Computed values

Task: estimate the r2SCAN meta-GGA result for a configurationally random alloy of YSi0.25Co0.75 (Cmcm).
Answer: ⟨d_NN(Si–Si)⟩ 2.40 Å, average nearest-neighbor distance d(Si–Co) 2.38 Å and ⟨d_NN(Co–Co)⟩ 2.24 Å